Within GGA-PBEsol, BaK3 in Fm-3m (remark: doubtful) is found to have a unit cell volume of 1087 Å³ and a number of formula units Z of 4. rock-salt PbTe in Fm-3m was studied in SevenNet-l3i5 (machine-learned potential), where its unit cell volume equals 283.3 Å³ and its number of atoms in the cell equals 8. Within r2SCAN meta-GGA, Ir2VTaO8 in Immm is found to have a unit cell volume (24 atoms) of 259.2 Å³ and a volume per atom of 10.80 Å³. Within r2SCAN+rVV10, Sn2Se3 in C2/m is found to have a unit cell volume (20 atoms) of 537.2 Å³. Np2MnNiS5 in Cmc21 was studied in r2SCAN meta-GGA, where its unit cell volume equals 698.0 Å³, its number of atoms in the cell equals 36 and its volume per atom equals 19.39 Å³. Within r2SCAN-L, MgSrNH in R3m is found to have a unit cell volume (hexagonal axes, 12 atoms) of 181.3 Å³. YNi2 in Fd-3m was studied in r2SCAN meta-GGA, where its unit cell volume (Z = 8) equals 361.2 Å³. AlB3P2As2 in Cmm2 was studied in GGA-PBEsol, where its unit cell volume (Z = 2) equals 235.1 Å³ and its volume per atom equals 14.69 Å³. Ni3La2 in Cmce was studied in r2SCAN meta-GGA, where its unit cell volume (20 atoms) equals 379.0 Å³. Within PET-OMat-S (machine-learned potential), AlN in P-6m2 is found to have a unit cell volume (Z = 1) of 17.86 Å³. AlNb4Te8 in F-43m was studied in GGA-PBE, where its unit cell volume (52 atoms) equals 1432 Å³. Within DFT-LDA, NiAs-type NiPo is found to have a unit cell volume (Z = 2) of 78.26 Å³ and a volume per atom of 19.57 Å³. orthorhombic FeLuO3 was studied in r2SCAN meta-GGA, where its unit cell volume (Z = 4) equals 220.2 Å³ and its volume per atom equals 11.01 Å³. Ru4Cu in C2/m was studied in GGA-PBEsol, where its unit cell volume (10 atoms) equals 131.0 Å³. Hf3Si2N in P-3m1 was studied in r2SCAN meta-GGA (remark: doubtful: it relaxed to a cell whose proportions differ from the given one's by over 8%), where its unit cell volume equals 97.83 Å³ and its number of atoms in the cell equals 6. Within r2SCAN meta-GGA, SrTcO3 in Pm-3m is found to have a unit cell volume of 62.15 Å³ and a number of formula units Z of 1. Within rev-vdW-DF2, paralaurionite (PbOHCl) is found to have a unit cell volume (16 atoms) of 282.9 Å³. Pb2Si3 in Cm was studied in PET-MAD-S 1.6 (machine-learned potential), where its unit cell volume equals 555.8 Å³ and its number of atoms in the cell equals 20. LaHg2NaP2 in P-3m1 was studied in PET-OMAD-S (machine-learned potential) (remark: doubtful: it relaxed to a cell whose proportions differ from the given one's by over 8%), where its unit cell volume equals 129.8 Å³ and its number of formula units Z equals 1. Within PET-MAD-S 1.6 (machine-learned potential), InAl2GaAsBi3 in Pm is found to have a unit cell volume of 248.7 Å³, a number of formula units Z of 1 and a volume per atom of 31.09 Å³. Fe2CuS4 in R3m was studied in r2SCAN meta-GGA, where its unit cell volume (hexagonal axes, 42 atoms) equals 653.1 Å³. Ba2TiVO6 in P4/mmm was studied in PET-OMat-S (machine-learned potential), where its unit cell volume equals 129.9 Å³ and its number of formula units Z equals 1. Within GAM, Pt3AgCd2 in P4/mmm is found to have a unit cell volume (Z = 1) of 107.1 Å³. ZnTc4Hf3 in Im-3m was studied in r2SCAN meta-GGA, where its unit cell volume (16 atoms) equals 261.8 Å³. Within r2SCAN+U, MnHgCs2Cl6 in Fm-3m is found to have a unit cell volume (40 atoms) of 1139 Å³ and a volume per atom of 28.48 Å³. Within r2SCAN meta-GGA, Zn2MgO3 in Immm is found to have a unit cell volume (Z = 2) of 115.0 Å³. Within PET-MAD-S 1.6 (machine-learned potential), Sc3GaC in Pm-3m is found to have a unit cell volume (Z = 1) of 88.50 Å³. Within GGA-PBEsol, RhPd3 in I4/mmm is found to have a unit cell volume (8 atoms) of 114.4 Å³. Al4GeO8 in C2/m was studied in GGA-PBEsol, where its unit cell volume equals 259.1 Å³ and its number of atoms in the cell equals 26. Within r2SCAN meta-GGA, Pd7Fe2 in Fmmm is found to have a unit cell volume (Z = 4) of 522.0 Å³. Within r2SCAN meta-GGA, GaPt6Ba2As in R-3m is found to have a unit cell volume (hexagonal axes, 30 atoms) of 656.4 Å³ and a volume per atom of 21.88 Å³. Within r2SCAN meta-GGA, ZnBa3O4 in R-3c is found to have a unit cell volume (hexagonal axes) of 894.7 Å³ and a number of atoms in the cell of 48.